First-principles data

r2SCAN+U gives perovskite rubidium cobalt fluoride (T = 300 K) a median free path of the heat carriers of 5.2 nm, a median heat-carrier speed of 2.6 km s⁻¹ and a median heat-carrier lifetime of 2.7 ps. DFT (r2SCAN) gives ZrRhAs (F-43m) (at 300 K) a median free path of the heat carriers of 45 nm, a median heat-carrier speed of 2.7 km s⁻¹ and a median heat-carrier lifetime of 16 ps. r2SCAN+U gives CaNi(AsO4)(OH) (P212121) (at 300 K) a median free path of the heat carriers of 24 nm, a median heat-carrier speed of 3.3 km s⁻¹ and a median heat-carrier lifetime of 6.9 ps. DFT (r2SCAN) gives ScAlO<sub>3</sub> (scandium aluminate) (No. 11) (T = 600 K) a median free path of the heat carriers of 33 nm, a median heat-carrier speed of 4.7 km s⁻¹ and a median heat-carrier lifetime of 6.6 ps.